Calculated properties

With r²SCAN with HSE06's shift, we obtain for a-Sn<sub>12</sub>Ge<sub>35</sub>S<sub>53</sub> (at.%) (remark: a learned potential made the glass) a refractive index at 1550 nm of 2.950.

With r²SCAN with HSE06's shift, we obtain for amorphous Ge33As25Te42 (remark: a learned potential made the glass) a refractive index at 1550 nm of 4.510.

Calculations on a-Ge<sub>31</sub>Sb<sub>30</sub>Se<sub>34</sub>S<sub>5</sub> (at.%) with r²SCAN with HSE06's shift (remark: a learned potential made the glass) yield a refractive index at 1550 nm of 4.193.

Calculations on a-Se<sub>40</sub>Ge<sub>30</sub>Si<sub>30</sub> with r²SCAN with HSE06's shift (remark: a learned potential made the glass) yield a refractive index at 1550 nm of 3.120.

Calculations on a-Ge<sub>21</sub>Te<sub>79</sub> (at.%) with r²SCAN with HSE06's shift (remark: a learned potential made the glass) yield a refractive index at 1550 nm of 4.522.

With r²SCAN with HSE06's shift, we obtain for a-Ge<sub>12</sub>Si<sub>28</sub>Sb<sub>14</sub>Se<sub>46</sub> (at.%) (remark: a learned potential made the glass) a refractive index at 1550 nm of 2.927.

With r²SCAN with HSE06's shift, we obtain for a-As<sub>38</sub>S<sub>62</sub> (at.%) (remark: a learned potential made the glass) a refractive index at 1550 nm of 2.426.

With r²SCAN with HSE06's shift, we obtain for a-Ge<sub>32</sub>As<sub>12</sub>Te<sub>28</sub>Se<sub>28</sub> (at.%) (remark: a learned potential made the glass) a refractive index at 1550 nm of 3.355.